First-principles data

At the rigid-ion Morse (force field) level, B-type Sc2O3 (C2/m) shows a unit cell volume of 347.5 Å³ and a number of formula units Z of 6.
At the HSE12 level, VMoSi3Ge (Cm) shows a unit cell volume of 158.2 Å³ and a number of formula units Z of 2.
According to r2SCAN meta-GGA, Ga3Al2As2P3 (F222) has a unit cell volume of 851.5 Å³ and a number of formula units Z of 4.
According to SevenNet-l3i5+D3(BJ) (machine-learned potential), magnesium titanate (Pm-3m) has a cell volume V (Z = 1) of 55.70 Å³ and a volume per atom of 11.14 Å³.
According to r2SCAN meta-GGA, Rb3LiAg2Sb2 (Pm) has a conventional cell volume of 280.5 Å³ and a number of formula units Z of 1.
At the r2SCAN meta-GGA level, HfAl3Si (Immm) shows a unit cell volume (Z = 4) of 336.0 Å³.
According to PBEsol+SOC, zinc-blende ZnPo has a unit-cell volume (Z = 4) of 252.4 Å³.
According to r2SCAN meta-GGA, Hf3Se2S4 (C2/m) has a unit cell volume of 444.4 Å³ and a number of atoms in the cell of 18.
According to PET-OMAD-S+D3(BJ) (machine-learned potential), anatase hafnium oxide (I41/amd) has a unit-cell volume (12 atoms) of 163.8 Å³.
At the DFT-LDA level, TaTi3 (I4/mmm) shows a unit-cell volume (Z = 2) of 130.2 Å³.
According to MACE-MPA-0 (machine-learned potential), KYTe2 (R-3m) has a unit cell volume (hexagonal axes) of 435.3 Å³, a number of formula units Z of 3 and a volume per atom of 36.28 Å³.
At the r2SCAN meta-GGA level, gadolinium orthogallate (Pnma) shows a conventional cell volume (20 atoms) of 225.2 Å³.
According to r2SCAN meta-GGA, Lu11Ge10 (I4/mmm) has a unit-cell volume of 1802 Å³ and a number of atoms in the cell of 84.
According to HSE06 hybrid DFT, V2Nb4C3 (P-3m1) has a volume of the unit cell (Z = 1) of 115.3 Å³ and a volume per atom of 12.82 Å³.
At the HSE06 hybrid DFT level, Au3ScO6 (R-3m) shows a unit-cell volume (hexagonal axes) of 538.2 Å³ and a number of atoms in the cell of 30.
At the PET-OMat-S (machine-learned potential) level, LuScMn4O8 (C2/m) (remark: not the ground state) shows a unit cell volume (28 atoms) of 352.7 Å³.
According to r2SCAN meta-GGA, Sm3GaC (Pm-3m) has a unit cell volume (5 atoms) of 123.7 Å³.
At the DFT-LDA level, Zr4GeC2S (P-6m2) shows a volume of the conventional unit cell of 123.0 Å³ and a number of atoms in the cell of 8.
At the r²SCAN+rVV10 level, germanium diiodide (Fddd) shows a unit cell volume of 2568 Å³ and a number of atoms in the cell of 72.
At the DFT (PBEsol) level, WCo3 (P-6m2) shows a cell volume of 47.85 Å³, a number of atoms in the cell of 4 and a volume per atom of 11.96 Å³.
At the r²SCAN+rVV10 level, AsPO5 (C2/c) shows a unit cell volume of 294.3 Å³, a number of formula units Z of 4 and a volume per atom of 10.51 Å³.
According to r2SCAN meta-GGA, strontium hafnium sulfide (R-3) has a volume of the unit cell (hexagonal axes, Z = 6) of 759.6 Å³ and a volume per atom of 25.32 Å³.
At the DFT (PBEsol) level, zinc orthovanadate (C2/m) shows a cell volume V (Z = 2) of 314.1 Å³.
According to DFT (PBEsol), La6P4SeS (C2/m) has a unit cell volume (24 atoms) of 635.5 Å³ and a volume per atom of 26.48 Å³.
According to r²SCAN+SOC, ReRh2 (Cmcm) has a conventional cell volume (12 atoms) of 166.6 Å³ and a volume per atom of 13.89 Å³.
At the r²SCAN+U level, Ba3Ti2Tc2O11 (P2/m) shows a unit cell volume (Z = 1) of 226.4 Å³.
At the r²SCAN+rVV10 level, Na3La4AgTe8 (R3m) shows a unit cell volume (hexagonal axes, Z = 3) of 1636 Å³.
At the r2SCAN meta-GGA level, Cs2Ra2SnTe (P21/m) shows a unit cell volume (12 atoms) of 616.8 Å³ and a volume per atom of 51.40 Å³.
According to r2SCAN meta-GGA, Ga3Sb2 (R-3m) has a unit cell volume (hexagonal axes, 15 atoms) of 342.7 Å³.
According to PET-MAD-S 1.6 (machine-learned potential), Zr4TiC5 (C2/m) has a unit cell volume of 252.0 Å³, a number of formula units Z of 2 and a volume per atom of 12.60 Å³.
At the MACE-MPA-0 (machine-learned potential) level, δ-Al3Ni2 (P-3m1) shows a unit-cell volume of 69.25 Å³ and a number of formula units Z of 1.
According to optB88-vdW, HfTa2C3 (Immm) has a unit cell volume (12 atoms) of 137.7 Å³.